DFT-r2SCAN predicts that Ni2CuIn4Ga (space group #166) (no spin) has a ρ of 8.28 g/cc, an atomization energy per atom of 3.38 eV/atom and a DOS at EF of 0.27 per eV per atom.
DFT-PBE predicts that Cs2GaAlS4 (space group #5) has a ρ of 3.10 g/cc, a signed distance to the hull of all other phases (positive above) of 1 meV/atom and an atomization energy per atom of 3.68 eV/atom.
In experiments on Mn7SiO12 (braunite, I41/acd), the density is 4.76 g/cm³. r²SCAN+U predicts that Mn7SiO12 (space group #137) has a ρ of 4.78 g/cc and a signed distance to the hull of all other phases (positive above) of 21 meV/atom.
r²SCAN+rVV10 predicts that NaLaS2 (space group P63mc) has a ρ of 3.67 g/cc, a signed distance to the hull of all other phases (positive above) of 44 meV/atom and an atomization energy per atom of 4.97 eV/atom.